formula	symmetry	functional	result
cubic Nb$_3$Mo	Fm$\bar{3}$m, cubic	PBEsol+DMFT at 600 K with a fixed double counting	magnetic-ion character at the poorer band edge in DMFT, set to 0 if gapless or if a wide band determines the gap 0.00 %
rhombohedral Sr$_2$Ca$_2$Zn$_3$	R$\bar{3}$m, rhombohedral	r2SCAN meta-GGA	ε″ (interband, 0.5 eV) 119; ε″ (interband, 0.75 eV) 64; ε″ (interband, 1 eV) 31; ε″ (interband, 1.25 eV) 19; ε″ (interband, 1.5 eV) 9.9; ε″ (interband, 2 eV) 7.5
tetragonal Ca$_2$AgGe	P4/mmm, tetragonal	r2SCAN meta-GGA	C$_{abs}$/V of a small sphere in water (400–700 nm) 28 μm²/μm³; C$_{abs}$/V of a small sphere in water (700–1350 nm) 4.9 μm²/μm³
Rh2InAs	P21/c	r2SCAN meta-GGA	smallest principal value of the phonon-limited resistivity tensor at 300 K 20.18 μΩ-cm
cubic ScAgCd$_2$	Fm$\bar{3}$m, cubic	DFT (PBEsol)	lowest ω$_{opt}$(Γ) (< 0 if imaginary) 111.3 cm⁻¹
orthorhombic NbFe$_2$B	Cmcm, orthorhombic	r2SCAN meta-GGA	bulk modulus B 213 GPa
trigonal Ca$_{10}$(AsO$_4$)$_6$Se	P$\bar{3}$, trigonal	r2SCAN meta-GGA	energy above the hull (EAH) 0.0 meV atom⁻¹; atomization energy per atom 5.16 eV atom⁻¹; mass per unit volume 3.79 g/cm³
tetragonal Zr$_8$C$_4$O	P$\bar{4}$m2, tetragonal	r2SCAN meta-GGA	mean on-site interatomic force constant (IFC) for Zr 199 N/m; mean on-site interatomic force constant (IFC) for C 192 N/m; mean on-site interatomic force constant (IFC) for O 115 N/m
K2TiF6	P-3m1	HSE06 hybrid DFT	total magnetic moment per atom 0.00 Bohr magnetons per atom
monoclinic TaPd$_6$Ag$_3$	P2$_1$/m, monoclinic	r2SCAN meta-GGA	worst-axis resistivity scaling figure of merit ρ$_0$ × λ 30.5 ×10⁻¹⁶ Ω m²
monoclinic Tl$_4$Sn$_5$Sb$_8$Se$_{24}$	C2/m, monoclinic	r2SCAN+rVV10	shortest Sb–Se distance 2.60 angstrom; shortest Sn–Se distance 2.66 angstrom; shortest Tl–Se distance 3.22 angstrom
InGa4Al5Sb8As2	P2	r2SCANh	computed SOC-corrected band gap 1.40 eV; mass per unit volume 4.88 g/cm³; energy relative to competing phases 36 meV atom⁻¹
cubic La$_5$Ru$_3$In$_2$	I2$_1$3, cubic	r2SCAN meta-GGA	shortest Ru–In distance 2.79 angstrom; shortest La–Ru distance 2.86 angstrom
tetragonal V$_3$PdPt$_{12}$	P4/mmm, tetragonal	r2SCAN meta-GGA	shortest V–Pt distance 2.66 angstrom; d$_{NN}$(Pt–Pt) 2.73 angstrom; shortest Pd–Pt distance 2.75 angstrom
BaIn5	P6/mmm	r2SCAN meta-GGA	N_5d(E$_F$) of Ba in states/(eV·Ba atom) 0.61; N_5s(E$_F$) of In in states/(eV·In atom) 0.083; N_5p(E$_F$) of In in states/(eV·In atom) 0.40
orthorhombic ordered ZnS$_{0.4}$Te$_{0.6}$	Imm2, orthorhombic	r2SCAN meta-GGA	m$_e$* 0.14 m0